First-principles data

ensemble Monte Carlo (on r²SCAN's valleys corrected by HSE06) gives CdZn4Se5 in I-4 (bands: hse06, direction: fastest, kelvin: 300, field: 100, length: 50) a maximum drift velocity of electrons of 1.84 10⁷ cm/s, a field at which electrons reach 90% of their maximum velocity of 21 kV/cm, a field at the electrons' peak velocity of 27 kV/cm, a fall of the electrons' velocity between the field of its maximum and twice that field of 36 %, a drift velocity of electrons at 100 kV/cm of 0.81 10⁷ cm/s and a mean energy of electrons at 100 kV/cm of 1.300 eV.
r²SCAN predicts that ordered LiMg0.5Cd0.5As in P-4m2 has an electron mass (in the ab plane) of 0.13 m_e and an electron mass (along c) of 0.19 m_e.
r²SCAN predicts that CsMg3ZnP3 in Pmm2 has an electron density of states mass of 0.38 m_e, an effective density of conduction states at 300 K of 5.8e+18 per cm³, a distance to the next conduction band of 0.99 eV, a hole mass of 1.5 m_e, a hole density of states mass of 3.9 m_e and an effective density of valence states at 300 K of 1.9e+20 per cm³.
r²SCAN with spin–orbit coupling gives NbNiGe2 in P4/nmm an orbital moments (spins along c, Ni) of 0.035 μB and an orbital moments (spins along a, Ni) of 0.021 μB.